- rhombohedral NaNbN2 in R-3m: DFT-LDA volume of the conventional unit cell (hexagonal axes) 136.3 Å³, number of atoms in the cell 12